Computed values

With r²SCAN, we obtain for La3CuGeS7 (P6_3, hexagonal) a bulk modulus B_0 of 64 GPa. Calculations on La2SeCl2 (R-3m, rhombohedral) with r2SCAN+D4 yield a bulk modulus B_0 of 25 GPa. With r²SCAN, we obtain for CoCr2SeS3 (Imm2) a bulk modulus B_0 of 88 GPa. With r²SCAN, we obtain for YPt3Ga4 (P4/mmm, tetragonal) a bulk modulus B_0 of 134 GPa. With r²SCAN, we obtain for calcium magnesium silicide (P2_1/m, monoclinic) a bulk modulus B_0 of 53 GPa. Calculations on NiSnF4 (P-1, triclinic) with r2SCAN+U yield a bulk modulus B_0 of 38 GPa. With r²SCAN, we obtain for P2SeO7 (Pa-3) a bulk modulus B_0 of 74 GPa. With r²SCAN, we obtain for Ti3FeCo2 (P-3m1, trigonal) a bulk modulus B_0 of 152 GPa. With r²SCAN, we obtain for Ti6CoNi (I4/mmm, tetragonal) a bulk modulus B_0 of 127 GPa. Calculations on Ba2YGaS5 (P-1, triclinic) with r2SCAN+rVV10 yield a bulk modulus B_0 of 43 GPa. With r²SCAN, we obtain for Hf2Nb2Mn6GaAl (P-3m1, trigonal) a bulk modulus B_0 of 101 GPa. Calculations on GaGe3 (I-42d, tetragonal) with r2SCAN+rVV10 yield a bulk modulus B_0 of 67 GPa.